DFT results

Calculations on VN3S2Cl2 (P-1) with r2SCAN+rVV10 yield a V/N of 18.1 A^3/atom.

Calculations on ordered Ba0.25Sr0.5Ca0.25Se (Cmmm) (under biaxial strain of -0.75% in the (010) plane) with r2SCAN meta-GGA yield a minimum optical phonon frequency ω_min at the Γ point (imaginary modes negative) of 65.00 cm⁻¹, a mean clamped-ion dielectric constant of 4.873 and a long-wavelength refractive index n∞ averaged over polarisation directions of 2.208.

With r2SCAN meta-GGA, we obtain for MoCrRh4 (Amm2) a (ρλ)_max (worst transport axis) of 23.9 ×10⁻¹⁶ Ω m².

Calculations on PrTaO4 (P2_1/c) (300 K) with r2SCAN meta-GGA yield a κ_lat of 2.9 W m-1 K-1, an isotopically pure lattice thermal conductivity of 2.9 W m-1 K-1, a lattice thermal conductivity κL for 100 nm grains of 2.4 W m-1 K-1, a thermal diffusivity due to phonons of 1.2 mm²/s, a constant-volume heat capacity of 2.40 MJ/(m³ K) and an anharmonic phonon line width in % of frequency (heat-capacity-weighted average) of 2.9.

Calculations on a Va_S center in BaCu6Ge2S8 (Pbcm) (4d position, fractional coordinates 0.42, 0.77, 0.25, optimal growth conditions for forming this defect) with r2SCAN with HSE06 band edges (remark: further charges may be stable) yield a midgap formation energy of 0.89 eV.

Calculations on Rb2OsO3 (P6_3/m) with r2SCAN+rVV10 yield an electron DOS effective mass of 39 m_0, an effective conduction band density of states (300 K) of 6.2e+21 cm⁻³, an energy difference from the first conduction band to the next with the same spin of 0.00 eV, a hole DOS mass mdh of 48 m_0, a VB effective density of states at room temperature of 8.4e+21 cm⁻³ and an energy separation to the next valence band of the same spin of 0.00 eV.

Calculations on Ca5YPt6 (Cmmm) with r2SCAN meta-GGA yield a lightness in the CIE L*a*b* color space of 87, a CIELAB a* of 1, a yellowness (b*) of 11 and a CIE 1976 a,b chroma of 11.

With r2SCAN meta-GGA, we obtain for Sr3In2Sn2 (Immm) a lightness in the CIE L*a*b* color space of 74, a CIELAB a* of -4, a yellowness (b*) of -3 and a CIE 1976 a,b chroma of 5.

Calculations on C24H22O4 (P-1) with r2SCAN+rVV10 yield an electron effective mass at 17° from the normal to the ac plane of 1.7 m_0, an electron m* at 12° relative to the c axis of 5.1 m_0 and an electron mass in a direction 8° away from the perpendicular to the b–c plane of 20 m_0.

Calculations on Nb2Ru (P-3m1) (at 6 GPa) with r2SCAN meta-GGA yield a mean density of states in a window of roughly ±0.2 eV centred on EF of 0.430 states/eV per atom.

Calculations on BiRuSe (P21/c) with r2SCAN + SOC (remark: The undoped crystal's own electrons and holes change the coefficient by 10 μV/K or more up to 10¹⁹ per cm³ at 600 K and up to 10²⁰ at 900 K, and the second set's often at heavier doping and lower temperature too. Those values, of which some even have their sign reversed, hang on the gap, and on giving electrons and holes the same relaxation time. r2SCAN usually makes a gap too narrow. HSE06 gives these bands a gap of 0.80 eV) yield an intrinsic conductivity per unit relaxation time (σ/τ) along the best-conducting principal axis at room temperature of 0.00070 ×10¹⁸ per Ω m s, an intrinsic conductivity per unit relaxation time (σ/τ) along the best-conducting principal axis at T = 600 K of 0.18 ×10¹⁸ per Ω m s, an intrinsic conductivity per unit relaxation time (σ/τ) along the best-conducting principal axis at T = 900 K of 1.5 ×10¹⁸ per Ω m s, an undoped electrical conductivity normalised by relaxation time τ (second principal axis, 300 K) of 0.00066 ×10¹⁸ per Ω m s, an undoped electrical conductivity normalised by relaxation time τ (second principal axis, 600 K) of 0.15 ×10¹⁸ per Ω m s and an undoped electrical conductivity normalised by relaxation time τ (second principal axis, 900 K) of 1.2 ×10¹⁸ per Ω m s.

Calculations on RhGeSe (P2_1) with r2SCAN meta-GGA yield a modulus of rigidity of 77.1 GPa, a modulus of elasticity in tension of 193 GPa, a Poisson's ratio (μ) of 0.25, a ρ of 7.88 g/cm^3, a modulus of hydrostatic compression of 129 GPa and a universal anisotropic index of 0.42.

With r2SCAN meta-GGA, we obtain for Ni2FeSbO6 (R3) a ρ of 6.25 g/cm^3, a formation energy with respect to competing phases of 31 meV atom⁻¹ and a cohesive energy of 4.80 eV atom⁻¹.

Calculations on Ca2BiBr (R-3m) with GGA-PBEsol yield a minimum optical phonon frequency ω_min at the Γ point (imaginary modes negative) of 44.75 cm⁻¹.

Calculations on the (001) surface of CaTiF5 (C2/c) (ending in half a plane of CaF over F, from the bulk band edges) with HSE06 hybrid DFT yield a surface electron affinity χ of 3.27 eV.

Calculations on Be2STe (I-42d) (+3.6% biaxial strain in the (001) plane, other dimensions held) with r2SCAN meta-GGA yield a minimum optical phonon frequency ω_min at the Γ point (imaginary modes negative) of 124.5 cm⁻¹, a mean clamped-ion dielectric constant of 6.035, a long-wavelength refractive index n∞ averaged over polarisation directions of 2.457 and a ne − no of -0.021.